DFT results

TaCoRh (space group P63/mmc) | r2SCAN | resistivity–mean free path product along the worst axis 25.8 ×10⁻¹⁶ Ω m²
WMoS4 (space group Cmm2) | r²SCAN+rVV10 (remark: has imaginary modes) | lowest phonon frequency ω_min (imaginary shown as negative) -19 1/cm | ω_max 463 1/cm
MoSi2-type Cr2Al, ε_[001] = +1%, uniaxial | PBEsol+DMFT | largest persistent d-electron local moment in the paramagnet 0.265 μB | maximum equal-time d-shell moment 1.951 μB | quasi-particle mass in units of the bare band mass 1.337
amorphous Ta0.58Y0.34Zr0.08O2.12 | r²SCAN+rVV10 (remark: a learned potential made the glass) | phonon heat capacity Cv(100 K) in the harmonic approximation 0.142 J g⁻¹ K⁻¹ | phonon heat capacity Cv(150 K) in the harmonic approximation 0.210 J g⁻¹ K⁻¹ | phonon heat capacity Cv(200 K) in the harmonic approximation 0.263 J g⁻¹ K⁻¹ | phonon heat capacity Cv(250 K) in the harmonic approximation 0.303 J g⁻¹ K⁻¹ | phonon heat capacity Cv(300 K) in the harmonic approximation 0.332 J g⁻¹ K⁻¹ | phonon heat capacity Cv(400 K) in the harmonic approximation 0.370 J g⁻¹ K⁻¹
amorphous yttrium-oxygen (40 at.% Y and 60 at.% O), arsenic substituting for yttrium (As(Y)), mean across sites | r2SCAN (remark: the same calculation in HSE06 failed its lab check; a learned potential made the glass) | charge-state transition level (+/2+) referenced to the VBM 1.98 eV | charge-state transition level (0/+) referenced to the VBM 0.69 eV | charge-state transition level (−/0) referenced to the VBM 3.13 eV | charge-state transition level (0/2+) referenced to the VBM 1.33 eV
TiTaCr (space group #74) | r2SCAN | incompressibility 132 GPa
KCdPdF6 (space group Imma) | r2SCAN | Vzz at the K nucleus -1.35 ×10²¹ V/m² | η of the EFG at K 0.46 | absolute value of the nuclear quadrupole coupling constant of potassium 1.97 MHz | highest K NQR frequency 1.02 MHz | Vzz at the Cd nucleus -12.6 ×10²¹ V/m² | η of the EFG at Cd 0.19
scandium dioxide (space group #141) | HISS | calculated band-gap energy 0.00 eV
cubic CaO(100) with a cubic TiC(100) overlayer | r²SCAN+rVV10 with HSE06 band edges (remark: this method failed a lab check: a barrier's change between two metals on one substrate) | electron Schottky barrier 2.75 eV | hole Schottky barrier 2.56 eV
AlPS4 (space group P-42c), S on Al's site | HSE06 | charge-state transition level (0/+) referenced to the VBM 0.82 eV | charge-state transition level (0/+) under the CBM 2.90 eV | charge-state transition level (−/0) referenced to the VBM 1.20 eV | charge-state transition level (−/0) under the CBM 2.52 eV
α-tin(II) oxide (space group #129), pair made of potassium substituting for tin and potassium substituting for tin (K(Sn)–K(Sn)) | HSE06 (remark: shallow levels aren't counted) | only stable defect charge -2 e
HfZrBi4 (space group #10) | r²SCAN+rVV10 | plasma energy 5.25 eV | Fermi-surface rms average of vF 9.41 ×10⁵ m/s | λ × ρ0 17.6 ×10⁻¹⁶ Ω m² | lowest plasma frequency ωp 1.60 eV | ħω_p (max) 6.42 eV | electrical resistivity times electron mean free path (ρ·λ) for transport along the best axis 11.9 ×10⁻¹⁶ Ω m²
Ca2PdGa3 (space group #8) | r2SCAN | bare conduction-electron plasma energy Ep 4.00 eV | minimum principal-axis bare plasma energy ħω_p,min 2.92 eV | ħω of the lowest plasmon 12.77 eV | plasmonic figure of merit −ε′/ε″ at 633 nm 0.19 | solar absorptance at zero transmittance 40 % | VLT (10 nm film) 23 %
MgMnAs (space group #129) | r2SCAN | ρ_calc 4.93 g cm⁻³
PuRh2Au (space group #123) | r2SCAN | Vzz at the Rh nucleus -8.00 ×10²¹ V/m²
NbFeRu2 (space group Fm-3m) | r2SCAN | net magnetization 1.19 μB/atom